| compound | symmetry | system | theory | remark | result |
|---|---|---|---|---|---|
| Ge1 Nb1 Rh1 | F-43m | substitutional Ga on the Ge site | r²SCAN with HSE06 band edges | - | trap level Et − Ev (−1/0) 0.01 eV; trap depth Ec − Et (−1/0) 1.34 eV |
| cinnabar-type HgSe | P3221 | Hg on the Se site | r²SCAN+rVV10 with HSE06 band edges | - | trap level Et − Ev (+1/+2) 0.91 eV; trap depth Ec − Et (+1/+2) 0.52 eV; trap level Et − Ev (0/+1) 0.93 eV; trap depth Ec − Et (0/+1) 0.50 eV |
| ordered Mg0.5Zn0.5O | R-3m | substitutional N on the O site | hybrid DFT (HSE06) | - | trap level Et − Ev (0/+1) 0.87 eV; trap depth Ec − Et (0/+1) 3.60 eV; trap level Et − Ev (−1/0) 1.64 eV; trap depth Ec − Et (−1/0) 2.82 eV |
| InSiO3 | P-31m | interstitial H | DD-RSH-CAM | - | trap level Et − Ev (−1/+1) 4.23 eV; trap depth Ec − Et (−1/+1) 1.55 eV |
| Sr3B6O11F2 | P21 | Si on B's site, site 2a at 0.1 0.86 0.94 | hybrid DFT (HSE06) | - | trap level Et − Ev (−1/+1) 5.13 eV; trap depth Ec − Et (−1/+1) 2.12 eV |
| ordered Mg0.2Cd0.8Te | R3m | Cd vacancy, at (0, 0, 0.2), Wyckoff 3a | r²SCAN+rVV10 with HSE06 band edges | - | trap level Et − Ev (0/+2) 0.12 eV; trap depth Ec − Et (0/+2) 1.67 eV; trap level Et − Ev (−2/−1) 0.86 eV; trap depth Ec − Et (−2/−1) 0.92 eV |
| CaAlSiO4F | C2/c | N on O's site, site 8f at 0.1 0.21 0.61 | r²SCAN with HSE06 band edges | - | trap level Et − Ev (+1/+2) 1.34 eV; trap depth Ec − Et (+1/+2) 5.93 eV; trap level Et − Ev (0/+1) 1.41 eV; trap depth Ec − Et (0/+1) 5.85 eV |
| Ba2ScO3F | I4mm | interstitial H | r²SCAN with HSE06 band edges | - | trap level Et − Ev (−1/+1) 2.90 eV; trap depth Ec − Et (−1/+1) 2.14 eV |
| beta-TeO2 | Pbca | N on O's site, site 8c at 0.14 0.17 0.97 | r²SCAN+rVV10 with HSE06 band edges | - | trap level Et − Ev (−1/0) 1.00 eV; trap depth Ec − Et (−1/0) 2.29 eV |
| Ba1 Cl1 N1 O3 | Pnma | substitutional La on the Ba site | r²SCAN with HSE06 band edges | - | trap level Et − Ev (−1/0) 4.18 eV; trap depth Ec − Et (−1/0) 0.72 eV |
| scheelite LuNbO4 | - | substitutional Mn on the Nb site | hybrid DFT (HSE06) | - | trap level Et − Ev (+1/+2) 0.07 eV; trap depth Ec − Et (+1/+2) 5.28 eV; trap level Et − Ev (0/+1) 0.74 eV; trap depth Ec − Et (0/+1) 4.62 eV; trap level Et − Ev (−1/0) 2.26 eV; trap depth Ec − Et (−1/0) 3.09 eV |
| ordered ZnSe0.875S0.125 | F-43m | interstitial S | r²SCAN with HSE06 band edges | - | trap level Et − Ev (0/+1) 0.31 eV; trap depth Ec − Et (0/+1) 2.16 eV |
| Al2 As4 Ca3 | C2/c | substitutional C on the As site, 8f lattice site located at 0.15, 0.09, 0.94 | hybrid DFT (HSE06) | - | trap level Et − Ev (−1/0) 0.01 eV; trap depth Ec − Et (−1/0) 1.72 eV |
| CuPt-ordered In2AsP | R3m | interstitial P | r²SCAN+rVV10 with HSE06 band edges | - | trap level Et − Ev (+1/+2) 0.06 eV; trap depth Ec − Et (+1/+2) 0.77 eV; trap level Et − Ev (0/+1) 0.24 eV; trap depth Ec − Et (0/+1) 0.59 eV |
| Gd2S3-type Y2O3 | Pnma | interstitial O | r²SCAN with HSE06 band edges | further charges may be stable | trap level Et − Ev (−2/0) 1.71 eV; trap depth Ec − Et (−2/0) 2.57 eV |
| Cu6 Nb1 Te8 V1 | P-42m | substitutional Ti on the Nb site | r²SCAN+rVV10 with HSE06 band edges | - | trap level Et − Ev (−1/0) 0.07 eV; trap depth Ec − Et (−1/0) 1.29 eV |
| trirutile Li2GeF6 | - | substitutional S on the F site, crystallographic position 8j, x/a = 0.31, y/b = 0.31, z/c = 0.35 | DD-RSH-CAM | further charges may be stable | trap level Et − Ev (−1/0) 8.87 eV; trap depth Ec − Et (−1/0) 4.81 eV |
| Cu2 S4 Sn1 Zn1 | I-4 | Sn vacancy | r²SCAN with HSE06 band edges | - | trap level Et − Ev (+1/+2) 0.17 eV; trap depth Ec − Et (+1/+2) 1.14 eV |
| orthorhombic MgSiN2 | - | interstitial Si | r²SCAN with HSE06 band edges | - | trap level Et − Ev (+1/+2) 3.25 eV; trap depth Ec − Et (+1/+2) 2.28 eV; trap level Et − Ev (0/+1) 3.41 eV; trap depth Ec − Et (0/+1) 2.12 eV |
| RbBSe3 | P21/c | interstitial H | r²SCAN+rVV10 with HSE06 band edges | - | trap level Et − Ev (0/+1) 0.65 eV; trap depth Ec − Et (0/+1) 1.85 eV; trap level Et − Ev (−1/0) 0.75 eV; trap depth Ec − Et (−1/0) 1.75 eV |
| AgGaTeSe | Cc | Ag vacancy | r²SCAN+rVV10 with HSE06 band edges | - | trap level Et − Ev (−1/0) 0.03 eV; trap depth Ec − Et (−1/0) 1.26 eV |
| ordered ZnTe0.5S0.5 | Cm | Te on the Zn site, at (0.23, 0, 0.75), Wyckoff 2a | DD-RSH-CAM | - | trap level Et − Ev (+1/+2) 0.31 eV; trap depth Ec − Et (+1/+2) 2.23 eV; trap level Et − Ev (0/+1) 0.95 eV; trap depth Ec − Et (0/+1) 1.59 eV; trap level Et − Ev (−1/0) 1.63 eV; trap depth Ec − Et (−1/0) 0.91 eV |
| ordered Mg0.125Cd0.875O | P3m1 | substitutional Al on the Mg site | r²SCAN with HSE06 band edges | Its formation energy is below zero at every Fermi level, so either the crystal takes up this defect in bulk, or a competing phase that would limit it isn't listed | trap level Et − Ev (0/+1) 1.44 eV; trap depth Ec − Et (0/+1) 0.02 eV |
| YAuS2 | R-3m | interstitial H | r²SCAN+rVV10 with HSE06 band edges | further charges may be stable | trap level Et − Ev (−1/+1) 1.24 eV; trap depth Ec − Et (−1/+1) 1.52 eV |